First-principles data

SrIrGa2 (space group P63/mmc) by r²SCAN → states at Fermi level with spin-orbit coupling 0.53 per eV per atom
CrNi3As4 (space group P2/m) by r²SCAN → largest spin moment within a sphere 2.78 μB
AgLiPd2Nb2 (space group No. 38), at the lattice parameters of Zr2Pd2LiAg by r²SCAN → lowest optical phonon at the zone centre (negative if imaginary) -91.38 cm⁻¹
TmMnGe (space group Pnma) by r²SCAN → net moment without 4f moments 0.00 μB per formula unit